DFT results

DFT-HSE06 gives tetragonal BiCu3Se4 [I-42m] a cell volume of 377.0 Å³ and a number of formula units Z of 2.
DFT-PBEsol predicts that tetragonal ordered Zr0.5Ti0.5N [P4/mmm] has a cell volume V of 42.83 Å³, a number of atoms in the cell of 4 and a volume per atom of 10.71 Å³.
DFT-PBEsol gives Rb2AgF5 [P4/mmm] a unit cell volume (8 atoms) of 157.1 Å³.
DFT-PBEsol gives hexagonal LiAuS [P6_3/mmc] a unit cell volume of 105.0 Å³ and a number of formula units Z of 2.
r²SCAN+rVV10 gives cubic NpSe3 [Pm-3n] a cell volume V (8 atoms) of 165.8 Å³ and a volume per atom of 20.73 Å³.
DFT-HSE06 predicts that tetragonal KNa2VO4 [I-42m] has a conventional cell volume of 244.9 Å³ and a number of formula units Z of 2.
SevenNet-l3i5+D3(BJ) (machine-learned potential) gives monoclinic Hg3GeSe4 [C2] a cell volume V of 429.3 Å³, a number of formula units Z of 2 and a volume per atom of 26.83 Å³.
MACE-MPA-0+D3(BJ) (machine-learned potential) predicts that PbSrTi2O6 [P4mm] has a unit cell volume (Z = 1) of 122.6 Å³.
DFT-PBEsol predicts that 14H-SiC has a unit cell volume of 289.9 Å³ and a number of atoms in the cell of 28.
PET-OMat-S (machine-learned potential) predicts that orthorhombic Ag3Cu3Ga2 [Pmmm] has a unit cell volume of 120.7 Å³ and a number of atoms in the cell of 8.
DFT-r2SCAN gives rhombohedral MnPtF6 [R-3] a unit cell volume (hexagonal axes) of 319.7 Å³ and a number of formula units Z of 3.
DFT (LDA) predicts that trigonal Cu5Al3 [P3m1] has a unit cell volume of 99.90 Å³ and a number of atoms in the cell of 8.
DFT-PBEsol gives orthorhombic RbCa2TaO5 [Immm] a unit cell volume (18 atoms) of 259.8 Å³.
SevenNet-l3i5 (machine-learned potential) predicts that TaNbZn6 [P4/mmm] has a unit-cell volume (8 atoms) of 122.3 Å³.
MACE-MPA-0 (machine-learned potential) predicts that rhombohedral ordered Al0.5Ga0.5 [R-3m] has a cell volume (hexagonal axes, 6 atoms) of 103.9 Å³ and a volume per atom of 17.32 Å³.
DFT-PBE gives delta′-NbN [P63/mmc] a unit cell volume (Z = 2) of 42.85 Å³ and a volume per atom of 10.71 Å³.
r²SCAN+U+rVV10 gives triclinic NaFe2(SO3)2(OH)·H2O [P-1] a conventional cell volume of 358.4 Å³ and a number of atoms in the cell of 32.
MACE-MPA-0+D3(BJ) (machine-learned potential) predicts that InSb has a volume of the unit cell (Z = 4) of 278.0 Å³ and a volume per atom of 34.75 Å³.
MACE-MPA-0 (machine-learned potential) gives tetragonal SrO2 [P4_2/mnm] a unit cell volume (Z = 2) of 98.33 Å³.
DFT-r2SCAN gives Ga6AlAsSb6 [R3m] a unit cell volume (hexagonal axes, Z = 3) of 1180 Å³.
MACE-MPA-0 (machine-learned potential) predicts that tetragonal PbSnS3 [P4/mbm] has a conventional cell volume of 245.7 Å³ and a number of formula units Z of 2.
revTPSS predicts that rhombohedral HfSiO4 [R-3m] has a volume of the unit cell (hexagonal axes, Z = 3) of 168.0 Å³.
DFT-r2SCAN gives Pt3Al4 [P4/mmm] a unit cell volume (7 atoms) of 109.1 Å³.
MACE-MPA-0 (machine-learned potential) gives monoclinic NaLiBi2Hf4O12 [Pm] a conventional cell volume of 264.0 Å³ and a number of formula units Z of 1.
PBE+D4 predicts that Ga2NAs [P-4m2] has a cell volume (4 atoms) of 66.62 Å³.
DFT-PBE predicts that rock-salt CaS [Fm-3m] has a volume of the unit cell of 186.7 Å³ and a number of atoms in the cell of 8.
DFT-PBE gives rhombohedral Tl3BiSe3 [R3m] a unit-cell volume (hexagonal axes) of 693.0 Å³ and a number of atoms in the cell of 21.
PET-OMat-S (machine-learned potential) gives trigonal ordered Mg0.25Zn0.75O [P3m1] a volume of the conventional unit cell of 98.91 Å³ and a number of atoms in the cell of 8.
SevenNet-l3i5 (machine-learned potential) predicts that monoclinic CoCu2 [P2_1/m] (remark: not the ground state) has a unit cell volume (Z = 2) of 68.60 Å³.
DFT-r2SCAN predicts that CuInSe2 [P41212] has a volume of the unit cell of 413.8 Å³ and a number of formula units Z of 4.
SevenNet-l3i5 (machine-learned potential) predicts that orthorhombic ZrNiSi2 [Pmn2_1] has a volume of the conventional unit cell (Z = 2) of 117.0 Å³ and a volume per atom of 14.62 Å³.
r²SCAN+rVV10 predicts that monoclinic Ni3WB4 [Cm] has a volume of the unit cell (Z = 2) of 138.9 Å³.